Computed values

At the SCAN level, PtCo (space group Pm-3m, no. 221) shows a conventional cell volume of 27.03 Å³ and a number of formula units Z of 1.
At the MACE-MPA-0 (machine-learned potential) level, Ir4EuSrGe4 (space group Cmmm, no. 65) shows a conventional cell volume (Z = 2) of 386.2 Å³.
At the PET-OMat-S (machine-learned potential) level, W7Ge (space group I4/mmm) shows a conventional cell volume of 255.7 Å³, a number of formula units Z of 2 and a volume per atom of 15.98 Å³.
At the DFT-PBE level, RbH3Se2O6 (space group P212121, no. 19) shows a conventional cell volume of 732.5 Å³, a number of formula units Z of 4 and a volume per atom of 15.26 Å³.
At the DFT-PBEsol level, hexagonal germanium(IV) oxide shows a conventional cell volume of 122.6 Å³ and a number of atoms in the cell of 9.
At the DFT-r2SCAN level, NbNa7SiSe8 (space group P1, no. 1) shows a conventional cell volume (17 atoms) of 455.4 Å³.
At the Buckingham (force field) level, rutile TiO2 (space group P42/mnm) shows a conventional cell volume (6 atoms) of 60.73 Å³.
According to r2SCAN+rVV10, Ni2TeS (space group C2/m) has a conventional cell volume of 1095 Å³, a number of atoms in the cell of 64 and a volume per atom of 17.11 Å³.
According to MACE-MPA-0 (machine-learned potential), BiVO4 (space group C2) has a conventional cell volume (Z = 2) of 198.3 Å³.
According to DFT-HSE06, Rh3Ti2Y (space group P4/mmm, no. 123) has a conventional cell volume of 98.01 Å³ and a number of formula units Z of 1.
At the DFT-r2SCAN level, Mg2Pt4Ge (space group P4/mmm) shows a conventional cell volume (Z = 1) of 112.1 Å³.
At the PET-OMAD-S (machine-learned potential) level, CoPTe (space group P213, no. 198) shows a conventional cell volume of 193.3 Å³, a number of atoms in the cell of 12 and a volume per atom of 16.11 Å³.